Computed values

Formula; Space group; Case; Functional; Remark; Result; lab value
NbSiAs; P4/nmm; -; PBE; -; DOS within ~0.2 eV of EF 0.243 states/eV per atom; -
Zn2HgSSe2; I-4m2; -; r2SCAN; -; mh* (harmonic average over directions) 0.223 mₑ; -
NbLiRb₂O₄; Cmc2₁; -; HSE06; -; computed band-gap energy 5.51 eV; -
beryllium chloride (BeCl₂); P-3m1; isolated sheet, 3 layers; rev-vdW-DF2; -; cleavage energy 0.27 J/m²; -
Cu3Sn; Pm-3m; -; AM05; -; "DOS within ~0.2 eV of EF 0.282 states/eV per atom; average Fermi velocity 10.87 10⁵ m/s"; -
TaTiInO₆; P4₂nm; -; r2SCAN; -; "ε∞ 5.43; min. optical phonon freq. (Γ point) -12 cm-1; max. Gamma-point phonon frequency (incl. LO/TO splitting) 836 cm-1"; -
Bi₂NdLiNa₂; P3m1; -; PET-OMat, quasi-harmonic to first order (on a structure that the potential relaxed and DFT didn't); -; "average linear thermal expansion coefficient at 300 K (machine-learning potential) 11.5 ppm/°C; average Grüneisen parameter at 300 K from a machine-learning potential 0.53; a-axis CTE at 300 K (MLIP) 20.9 ppm/°C; b-axis CTE at 300 K (ML potential) 20.9 ppm/°C; MLIP-predicted c-axis CTE at 300 K -7.2 ppm/°C"; -
AgInSn; R3m; -; PET-MAD-S 1.6 (machine-learned potential); -; lowest optical-branch frequency at the BZ center (negative for an imaginary mode) 28.77 cm-1; -
PbTeBr₆; R-3; -; r2SCAN; -; cell volume per atom 34.5 A^3/atom; -
low cristobalite (silica); -; -; r2SCAN; -; CBM effective mass 0.53 mₑ; SiO2 (amorphous): electron mass 0.5 m_e (film, tunnelling effective mass, thermally grown thin oxide, Fowler-Nordheim tunnelling)
AlSc₄N₅; R-3m; -; PBE; -; "G_Hill 145.6 GPa; Young's modulus (Voigt–Reuss–Hill average) 353.4 GPa; C11 412.5 GPa; C12 115.1 GPa; C13 88.06 GPa"; -
perovskite-type Rh₃LaB; -; -; PBEsol; without LO-TO splitting; highest phonon wavenumber at q = 0 (without LO–TO splitting) 494 cm-1; -
ZrCu; Cm; -; r2SCAN; -; formation energy from the elements -0.14 eV per atom; -
CoNiP; P4/nmm; -; r2SCAN, from the Fermi surface; -; mean plasma frequency 2.87 eV; -
BaEu3I8; I4/mmm; -; PBE+U; -; cell volume per atom 44.4 A^3/atom; -
InCdAcO₄; P4₁22; -; r2SCAN; -; "crystallographic density Dx 7.50 g/cm3; energy relative to competing phases 187 meV/atom; cohesion energy 4.79 eV per atom"; -
Mn₂Si; P-3m1; -; PBE; -; cell volume per atom 11.2 A^3/atom; -
Sc3In3SnSe7; R3; -; r2SCAN+rVV10; -; low-frequency dielectric constant 32.3; -
Al₅Zn₃Au₄; P-42m; -; r2SCAN; -; net spin moment 0.00 μ_B/atom; -
CsCl-type ZnY; -; -; r2SCAN; -; "λep 0.568; electron MFP at 300 K 3.078 nm"; -
TaCsS₃; Cmc2₁; -; r2SCAN+rVV10; -; cell volume per atom 27.9 A^3/atom; -
NbSiS₄; P-3m1; -; r2SCAN, from the optical spectrum; -; free-carrier plasma energy 3.07 eV; -
B2 CuPd; Pm-3m; -; PBE; -; "average Fermi velocity 3.813 10⁵ m/s; direction-averaged Drude plasma frequency 5.693 eV; direction-averaged ρλ 9.698 10⁻¹⁶ Ω m²"; -
La2O2Se; P-3m1; -; r2SCAN+rVV10; -; net spin moment 0.00 μ_B/atom; -